MnRuIrSn in F-43m | r2SCAN meta-GGA | largest magnetic moment from the spin density integrated over an atomic sphere 3.91 μ_B
Co2NiGe2 in #160, 8 GPa | MACE-MPA-0 (machine-learned potential) (remark: without LO-TO splitting) | highest-frequency Γ mode without LO–TO splitting 277 1/cm
ordered In0.4Al0.6P in #166 | r2SCAN meta-GGA | average volume per atom 18 Å3/atom
CaFe2F10 in #7 | HSE06 hybrid DFT | theoretical Eg (direct) 2.94 eV
RbAg3Zn4F12 in #204 | r2SCAN meta-GGA | E_hull 4 meV/atom | energy of cohesion 3.51 eV/atom | crystal density 5.84 g/cm3
Sr3Au9Ga2 in #71 | r2SCAN meta-GGA | intensity reflection coefficient at 450 nm 58 % | intensity reflection coefficient at 550 nm 64 % | intensity reflection coefficient at 633 nm 64 % | intensity reflection coefficient at 650 nm 65 %
Ga5Al3N7As in #156 | r2SCAN meta-GGA | N(E) within ~0.4 eV of EF 0.077 states/eV per atom
Zr3Cu9Al2 in #71 | r2SCAN meta-GGA | Re εr at 633 nm wavelength -5.0 | imaginary relative permittivity (2nk) at 633 nm 17
hexagonal La2O3, pair made of the oxygen self-interstitial and a germanium dopant on a lanthanum site | HSE06 hybrid DFT (remark: shallow levels aren't counted) | highest stable charge state 3 e
Cs2Li2NpTe4 in #12 | r2SCAN+rVV10 shifted to the HSE06 gap | zero-frequency electronic refractive index 2.46 | high-frequency dielectric constant 6.03 | refractive index n (λ = 589 nm) 2.46 | birefringence in the long-wavelength limit 0.181 | Δn at 589 nm 0.385 | direct absorption onset at α = 1 μm⁻¹ 1.60 eV
ordered In0.25Al0.75Sb in #215 | r2SCAN meta-GGA | formation energy from the elements -0.3 eV/atom
MnSn2SbSe5 in #36 | r2SCAN+rVV10 | net magnetic moment μ 0.0 μB/atom
UPS in #129, (100)-oriented surface, terminated by half a layer of UPS, with UPS beneath | r2SCAN meta-GGA | μ_loc (topmost U atoms) 2.46 μ_B
Cd4SeS3 in R3m, electrons | r2SCAN + spin-orbit coupling | maximum power factor per unit relaxation time (PF/τ) at 300 K 1.5 ×10¹⁰ W/(m K² s) | maximum power factor per unit relaxation time (PF/τ) at 600 K 4.1 ×10¹⁰ W/(m K² s) | maximum power factor per unit relaxation time (PF/τ) at 900 K 7.3 ×10¹⁰ W/(m K² s)
Hf2TiC3 in #139 | HSE06 hybrid DFT | lowest optical phonon frequency at Γ (imaginary shown as negative) 138.6 1/cm
NaMnF4 in #14 | r2SCAN+U | shear modulus 25.6 GPa | Young's modulus of elasticity 66.4 GPa | Poisson's ratio σ 0.30 | crystal density 3.32 g/cm3 | B 53.9 GPa | Ranganathan–Ostoja-Starzewski anisotropy index 2.3